DFT results

[r2SCAN] CaNi2 [P6/mmm], (10-11) surface, no spin: surface energy σ = 1.28 J/m^2
[r2SCAN] orthorhombic Zr-Fe-Co compound ZrFeCo [Imma], (100)-oriented surface: surface energy σ = 2.34 J/m^2
[r2SCAN] Sr6Nb2O11 [P1], (1-13) surface: surface energy σ = 1.04 J/m^2
[r2SCAN] NaSrP [P4/nmm], (111) surface: surface energy σ = 0.61 J/m^2
[r2SCAN] Mg2In [P-62m], (20-21) surface: surface energy σ = 0.67 J/m^2
[r2SCAN+rVV10] monoclinic lanthanum yttrium telluride La4YTe7 [Cm], (101)-oriented surface: surface energy σ = 0.56 J/m^2
[r2SCAN+rVV10] Pr2USe5 [Pnma], (100) surface, ending in half a plane of Se over U: surface energy σ = 0.91 J/m^2
[r2SCAN+rVV10] tetragonal Pd-Au-In compound Pd4AuIn3 [P4/mmm], (100)-oriented surface: surface energy σ = 1.29 J/m^2
[r2SCAN] cubic BN, (331)-oriented surface (remark: may be polar): surface energy σ = 4.00 J/m^2
[r2SCAN] Ag3Mg2In3S8 [R-3m], (11-20) surface: surface energy σ = 0.59 J/m^2
[r2SCAN] hexagonal Ca-Y-Al compound CaYAl [P63/mmc], (413)-oriented surface: surface energy σ = 0.95 J/m^2
[r2SCAN] In5PAsSb3 [Imm2], (010) surface, 8.9 Å film: surface energy σ = 0.47 J/m^2
[r2SCAN] orthorhombic barium copper scandium sulfide BaCuScS3 [Cmcm], (130)-oriented surface: surface energy σ = 0.46 J/m^2
[r2SCAN] hexagonal Y2CS [P63/mmc], (10-12)-oriented surface: surface energy σ = 1.34 J/m^2
[r2SCAN] double perovskite TaCoCa2O6, (11-3)-oriented surface, no spin: surface energy σ = 1.60 J/m^2
[r2SCAN] Sn6As4OS [Cm], (001) surface: surface energy σ = 0.25 J/m^2
[r2SCAN] Ir2Ga5 [C2/c], (11-1) surface: surface energy σ = 1.15 J/m^2
[r2SCAN+rVV10] C10H18MnN2O8 [P21/c], (010) surface, ending in 2 H (out of 3 H) over CH (out of CH2O), H, HN, CH, HO (out of CH2O), CO, H (out of 3 H) and CO2: surface energy σ = 0.22 J/m^2
[r2SCAN+rVV10] trigonal Al2MgCS2 [P-3m1], (11-22)-oriented surface: surface energy σ = 0.25 J/m^2
[r2SCAN] orthorhombic PtCuAsS2 [Cmc21], (130)-oriented surface: surface energy σ = 0.73 J/m^2
[r2SCAN] orthorhombic K-Tl-Bi compound K3Tl3Bi2 [Cmcm], (041)-oriented surface (remark: perhaps lowered by a distortion): surface energy σ = 0.21 J/m^2
[r2SCAN] tetragonal niobium silicide Nb5Si3 [I4/mcm], (211)-oriented surface: surface energy σ = 2.45 J/m^2
[r2SCAN] orthorhombic sodium gold arsenide Na2AuAs [Cmcm], (110)-oriented surface: surface energy σ = 0.42 J/m^2
[r2SCAN] orthorhombic V3Si2O8 [Cmce], (010)-oriented surface: surface energy σ = 1.85 J/m^2
[r2SCAN+U+rVV10] monoclinic potassium cobalt chloride K2CoCl4 [P21/c], (010)-oriented surface, outermost layer Cl, subsurface KCl: surface energy σ = 0.31 J/m^2
[PBEsol] CaTiN2 [Pmc21], (010) surface: surface energy σ = 0.92 J/m^2
[r2SCAN+rVV10] SbTeBr [Pnma], (101) surface: surface energy σ = 0.19 J/m^2
[r2SCAN+rVV10] AuSb2F12 [P-1], (101) surface, ending in 2 F over F: surface energy σ = 0.17 J/m^2
[r2SCAN] hcp Hf, (21-30)-oriented surface: surface energy σ = 2.08 J/m^2
[r2SCAN] Tl3In3Se2S4 [C2/m], (131) surface: surface energy σ = 0.25 J/m^2
[r2SCAN] monoclinic barium cobalt oxide BaCoO2 [C2], (20-1)-oriented surface: surface energy σ = 0.73 J/m^2
[r2SCAN] rhombohedral Mn-Co-Ga compound Mn4Co5Ga [R-3m], (01-12)-oriented surface: surface energy σ = 2.34 J/m^2